r2SCAN+U run on Cr2ReO6 in P42/mnm finished: unit-cell volume = 184.9 Å³, number of atoms in the cell = 18, volume per atom = 10.27 Å³
PBEsol run on Rh4MnLa2B4 in C2/m, no. 12 finished: cell volume V (22 atoms) = 302.2 Å³, volume per atom = 13.74 Å³
MACE-MPA-0+D3(BJ) (machine-learned potential) run on C6H16O14 in P-1 finished: unit cell volume (36 atoms) = 283.3 Å³, volume per atom = 7.869 Å³
r2SCAN+rVV10 run on MnGe2Te4 in R-3m, no. 166 finished: conventional cell volume (hexagonal axes, 21 atoms) = 568.1 Å³
r²SCAN run on Zn3Ge2Se4S3 in C2221, no. 20 finished: cell volume V (48 atoms) = 1135 Å³
r²SCAN run on PdGdKO3 in C2/m, no. 12 finished: conventional cell volume (Z = 4) = 361.7 Å³
PBE run on beta-zinc pyrovanadate finished: cell volume V = 287.2 Å³, number of atoms in the cell = 22
r²SCAN run on Ag2AlO(BO3) in P-3 finished: cell volume V (Z = 6) = 537.6 Å³
vdW-DF3-opt2 run on AlIn2PAs2 in Cm, no. 8 finished: cell volume (12 atoms) = 310.2 Å³, volume per atom = 25.85 Å³
HSE06 run on InGaAl2Sb4 in Cm finished: unit cell volume = 489.4 Å³, number of formula units Z = 2
PBEsol run on B20 NiSi in P213 finished: volume of the conventional unit cell (Z = 4) = 89.27 Å³
r²SCAN run on CsBa3Ir6O19 in R3 finished: volume of the conventional unit cell (hexagonal axes) = 1279 Å³, number of atoms in the cell = 87